Simulation summary

| formula | symmetry | theory | volume per atom [A^3/atom] |
|---|---|---|---|
| PtAg3 | Pm-3m | OFR2 | 16.2 |
| LiGaV4O8 | I-4 | r2SCAN+U | 10.3 |
| LaNiPtGa2 | P4/nmm | DFT (r2SCAN) | 18.5 |
| Al₄Au₃Ca₂Ge | P-4m2 | DFT (r2SCAN) | 20.1 |